{"compound": "orthorhombic Sr2Ta2O7", "space_group": "Cmcm", "system": "(110) surface plane, top layer a half layer of O, then Ta, 2 O, Ta, 2 O and Sr, from the bulk band edges", "method": "r2SCAN", "surface electron affinity (EA) [eV]": 2.63}
{"compound": "non-crystalline Si-H (18 at.% H, balance Si, ρ = 2.229 g/cm³)", "method": "r2SCAN+rVV10", "remark": "a learned potential made the glass", "specific heat capacity in the harmonic approximation at 100 K [J/(g K)]": 0.304, "specific heat capacity in the harmonic approximation at 150 K [J/(g K)]": 0.473, "specific heat capacity in the harmonic approximation at 200 K [J/(g K)]": 0.608, "specific heat capacity in the harmonic approximation at 250 K [J/(g K)]": 0.706, "specific heat capacity in the harmonic approximation at room temperature [J/(g K)]": 0.777, "specific heat capacity in the harmonic approximation at 400 K [J/(g K)]": 0.865}
{"compound": "rhombohedral AgBiSe2", "space_group": "R-3m", "system": "Sr atom occupying an Ag lattice site", "method": "r2SCAN with HSE06 band edges", "remark": "further charges may be stable", "(+/0) thermodynamic transition level above the valence band edge [eV]": 0.72, "(+/0) thermodynamic transition level below the conduction band edge [eV]": 0.00}
{"compound": "Al-terminated γ-LiAlO2-type LiAlO2 (101) covered by TiN (001)", "method": "r2SCAN+rVV10", "remark": "this method failed a lab check: a work of adhesion's change between two substrates", "work of interfacial separation per unit area [J/m^2]": 1.81, "W_adh (upper limit 2 × metal surface energy) [J/m^2]": 1.81, "wetting angle θ [degrees]": 89}
{"compound": "cubic Ti3Pd", "space_group": "Pm-3n", "method": "r2SCAN", "ε_2^inter(0.5 eV)": 75, "ε_2^inter(0.75 eV)": 70, "ε_2^inter(1 eV)": 65, "ε_2^inter(1.25 eV)": 50, "ε_2^inter(1.5 eV)": 39, "ε_2^inter(2 eV)": 21}
{"compound": "tetragonal Hf4NbC4", "space_group": "I4/m", "system": "(110) surface plane, top layer a half layer of Nb, then HfC", "method": "r2SCAN", "direction-averaged surface stress (tensile positive) [N/m]": 0.8}
{"compound": "trigonal YHfCu2Sn2", "space_group": "P-3m1", "method": "r2SCAN", "stiffness coefficient c11 [GPa]": 194, "stiffness coefficient c12 [GPa]": 64.4, "stiffness coefficient c13 [GPa]": 61.4, "stiffness coefficient c33 [GPa]": 115, "stiffness coefficient c44 [GPa]": 63.5, "stiffness coefficient c14 [GPa]": 18.3}
{"compound": "Ge(BF4)2", "space_group": "C2", "method": "r2SCAN+rVV10 and r2SCAN", "conduction-band Fröhlich electron–phonon coupling constant": 8.63, "Fröhlich coupling constant α for holes": 15.3, "effective longitudinal optical phonon frequency [meV]": 47}
{"compound": "monoclinic Ti2CuSi2", "space_group": "C2/m", "method": "r2SCAN", "ρλ along the worst axis [×10⁻¹⁶ Ω m²]": 20.1}
{"compound": "orthorhombic SrYCuSe2S", "space_group": "Cmcm", "method": "r2SCAN", "highest longitudinal-optic (LO) polar mode frequency [cm⁻¹]": 304}
{"compound": "AcAuTeO6", "space_group": "P312", "method": "r2SCAN", "volume per atom [Å³/atom]": 15.2}
{"compound": "monoclinic MnSb2O6Se", "space_group": "C2/c", "method": "r2SCAN+U", "remark": "has imaginary modes", "lowest phonon frequency ω_min (imaginary shown as negative) [cm⁻¹]": -134, "largest phonon frequency in the Brillouin zone [cm⁻¹]": 796, "frequency of the uppermost LO branch as q → 0 [cm⁻¹]": 795}